First-principles data

Crystal	Symmetry	Method	Remark	Result
trigonal Ti6N	P-31m, No. 162	GGA-PBEsol	-	cell volume (7 atoms) 104.7 Å³
tetragonal RbScH4	I-4m2, No. 119	GGA-PBEsol	-	cell volume 188.0 Å³; number of formula units Z 2
tetragonal Bi2O2Se	I4/mmm, No. 139	PET-OMat-S (machine-learned potential)	-	cell volume (Z = 2) 190.6 Å³
KCaBN2	I-4m2	N12	-	cell volume 201.5 Å³; number of atoms in the cell 10
Cs3NaV2Br9	C2/m	r2SCAN+U+rVV10	-	cell volume 930.9 Å³; number of formula units Z 2; volume per atom 31.03 Å³
Cs4Zn6Ga4SnBi12	I-43m	r²SCAN	-	cell volume (Z = 2) 1722 Å³
In2PBr	Pmn21	revPBE+D3(BJ)	-	cell volume 214.4 Å³; number of formula units Z 2; volume per atom 26.80 Å³
orthorhombic MgInBr3	Pnma, No. 62	r2SCAN+rVV10	-	cell volume 563.0 Å³; number of formula units Z 4; volume per atom 28.15 Å³
SrCaNb2O6	Fm-3m	MACE-MPA-0 (machine-learned potential)	-	cell volume 534.7 Å³; number of formula units Z 4
CuPt-ordered In2AsSb	-	LDA	-	cell volume (hexagonal axes) 364.4 Å³; number of atoms in the cell 12
rhombohedral Cd4TeS3	R3m, No. 160	HSE	-	cell volume (hexagonal axes, 24 atoms) 665.5 Å³
Na2MgPb	P63/mmc	GGA-PBE	-	cell volume 234.0 Å³; number of formula units Z 2
Ba6RuNb9O30	Cmm2	r²SCAN	-	cell volume (Z = 2) 1277 Å³
tetragonal Nb3B2	P4/mbm, No. 127	r²SCAN	-	cell volume (Z = 2) 126.9 Å³; volume per atom 12.69 Å³
monoclinic Tl2MoO4	C2, No. 5	r2SCAN+rVV10	-	cell volume (Z = 4) 521.1 Å³
monoclinic CsTaCl6	C2/c, No. 15	r2SCAN+rVV10	-	cell volume (Z = 4) 900.8 Å³
B2 YZn	Pm-3m	PET-OMAD-S (machine-learned potential)	-	cell volume 43.65 Å³; number of atoms in the cell 2; volume per atom 21.83 Å³
orthorhombic MnFeB2	Amm2, No. 38	MACE-MPA-0 (machine-learned potential)	-	cell volume (Z = 2) 62.28 Å³
monoclinic In9AlGa2As12	Cm, No. 8	PBE+D3(BJ)	-	cell volume (Z = 2) 1312 Å³
monoclinic SrCaLaBiO6	Pc, No. 7	r2SCAN+rVV10	-	cell volume 294.8 Å³; number of atoms in the cell 20
monoclinic KTlMgBr4	P2_1/m, No. 11	r2SCAN+rVV10	-	cell volume (14 atoms) 466.3 Å³
trigonal MnPtTiO6	P-31c, No. 163	r2SCAN+U	-	cell volume (18 atoms) 178.7 Å³
SrAcGa3	Cmcm	r²SCAN	-	cell volume 561.6 Å³; number of formula units Z 4
hexagonal Ti4ZnPN2	P-6m2, No. 187	r²SCAN	-	cell volume 100.8 Å³; number of atoms in the cell 8
cubic MoCo2	Fd-3m, No. 227	r2SCAN+rVV10	doubtful	cell volume 293.3 Å³; number of atoms in the cell 24
Fe5CoSi2	P-4m2	r²SCAN	doubtful	cell volume (8 atoms) 88.00 Å³; volume per atom 11.00 Å³
tetragonal GaCrTeO6	P4_2nm, No. 102	r2SCAN+rVV10	-	cell volume 185.8 Å³; number of atoms in the cell 18
orthorhombic La2LuAl	Cmcm, No. 63	r²SCAN	-	cell volume (16 atoms) 461.3 Å³
Tm2PbTe	I41/amd	r2SCAN+rVV10	-	cell volume (Z = 4) 459.4 Å³
tetragonal AcPdSi3	I4mm, No. 107	r²SCAN	-	cell volume 193.1 Å³; number of atoms in the cell 10; volume per atom 19.31 Å³
monoclinic NaAuCo2O4	C2/m, No. 12	HSE	-	cell volume (Z = 4) 348.2 Å³; volume per atom 10.88 Å³
tetragonal RbCuCrS4	I-4, No. 82	r²SCAN	-	cell volume (14 atoms) 334.3 Å³